When La4Pd12Zn (Im-3m, No. 229) is calculated with r²SCAN, the ΔE_hull is 0.0 meV per atom, the cohesive energy per atom is 4.75 eV atom⁻¹, the DOS(EF) is 0.14 per eV per atom, the γ_bare is 5.4 mJ/(mol K²) and the ρ is 9.96 g/cm^3.
When Au3In with 9/18 of the Au sublattice occupied by Cu is calculated with r²SCAN, the relative formation volume is -6.73 %, the heat of formation is -0.0949 eV/atom and the energy above the convex hull of competing phases is 0.053 eV/atom.
When BaMo2O6 (P4/m, No. 83) is calculated with PET-MAD, harmonic, at constant volume, on a structure that the potential relaxed and DFT didn't, the harmonic phonon heat capacity at 298 K calculated with a machine-learned potential is 181.8 J/(mol K).
When Sr2AuP (Fm-3m, No. 225) is calculated with r²SCAN, the lowest ω_opt(Γ) (< 0 if imaginary) is 75.26 cm^-1, the isotropically averaged linear thermal expansion coefficient (TEC) at 300 K is 17.32 ppm/K, the macroscopic Grüneisen parameter at 300 K is 1.690, the CP(T = 300 K) is 99.68 J/(mol K) and the standard entropy at 298.15 K is 178.76 J/(mol K).
When Ta4Nb3V (P4/mmm, No. 123) is calculated with r²SCAN, the ΔE_hull is 36 meV per atom, the cohesive energy per atom is 6.97 eV atom⁻¹, the DOS(EF) is 1.19 per eV per atom, the γ_bare is 22.48 mJ/(mol K²), the ρ is 12.44 g/cm^3 and the SOC-corrected formation energy is 0.003 eV atom⁻¹.
When ABW-type RbAlSiO4 is calculated with r²SCAN, the vib. entropy (50 K) is 18.2 J/(mol K), the vib. entropy (100 K) is 48.3 J/(mol K), the vib. entropy (200 K) is 100.1 J/(mol K), the vib. entropy (298 K) is 142.8 J/(mol K), the vib. entropy (600 K) is 238.7 J/(mol K) and the vib. entropy (1000 K) is 319.9 J/(mol K).
We ran PBEsol+DMFT on Ir3Cu (P4/mmm, No. 123) and found that its Sommerfeld coefficient γ is 6.196 mJ/(mol K²).
When Ag2CuInS4 (Aem2, No. 39) is calculated with PBEsol+DMFT, the Sommerfeld coefficient γ is 16.288 mJ/(mol K²).